First-principles data

Q: What does r²SCAN give for ZnTeO4 (P2/c)?
A: The shear modulus is 67.2 GPa, the Young's modulus is 175 GPa, the Poisson ratio is 0.30, the density is 6.38 g/cm³, the hydrostatic bulk modulus is 139 GPa and the universal anisotropy index is 0.40.

Task: estimate the r²SCAN result for L12 Pd3Au.
Answer: shear modulus 47.7 GPa, Young's modulus 131 GPa, Poisson ratio 0.37, density 13.8 g/cm³, hydrostatic bulk modulus 174 GPa and universal anisotropy index 1.5

Q: What does r2SCAN+rVV10 give for Ca3MgTe2Br4 (R3m)?
A: The shear modulus is 13 GPa and the Young's modulus is 32 GPa.

Task: estimate the r²SCAN result for Ti3Au4 (I4/mmm).
Answer: shear modulus 60.8 GPa, Young's modulus 162 GPa, Poisson ratio 0.33, density 13.1 g/cm³, hydrostatic bulk modulus 160 GPa and universal anisotropy index 2.0

Task: estimate the r²SCAN result for Na5AgO4 (C2/m).
Answer: shear modulus 24 GPa and Young's modulus 63 GPa

Task: estimate the r2SCAN+rVV10 result for Sr3Ir (Cmcm).
Answer: shear modulus 13.3 GPa, Young's modulus 33.7 GPa, Poisson ratio 0.26, density 5.28 g/cm³, hydrostatic bulk modulus 21.9 GPa and universal anisotropy index 0.66

Q: What does r²SCAN give for Sc8Ge3PSe4 (R-3m)?
A: The shear modulus is 56.2 GPa, the Young's modulus is 138 GPa, the Poisson ratio is 0.23, the density is 4.67 g/cm³, the hydrostatic bulk modulus is 83.6 GPa and the universal anisotropy index is 0.30.

Q: What does r2SCAN+rVV10 give for CsTi5Te8 (C2/m)?
A: The shear modulus is 26.6 GPa, the Young's modulus is 65.9 GPa, the Poisson ratio is 0.24, the density is 6.00 g/cm³, the hydrostatic bulk modulus is 41.9 GPa and the universal anisotropy index is 0.30.

Task: estimate the r²SCAN result for Ti4FeN2 (Cmcm).
Answer: shear modulus 144 GPa, Young's modulus 355 GPa, Poisson ratio 0.24, density 5.60 g/cm³, hydrostatic bulk modulus 224 GPa and universal anisotropy index 0.06

Q: What does r²SCAN give for Ti2TaPt (Ama2)?
A: The shear modulus is 95.2 GPa, the Young's modulus is 245 GPa, the Poisson ratio is 0.29, the density is 12.1 g/cm³, the hydrostatic bulk modulus is 194 GPa and the universal anisotropy index is 0.24.

Task: estimate the r²SCAN result for Ca2Pd2Sn (C2/c).
Answer: shear modulus 25 GPa and Young's modulus 65 GPa

Task: estimate the r²SCAN result for HfCu (P4/nmm).
Answer: shear modulus 58.3 GPa, Young's modulus 153 GPa, Poisson ratio 0.31, density 12.1 g/cm³, hydrostatic bulk modulus 136 GPa and universal anisotropy index 0.35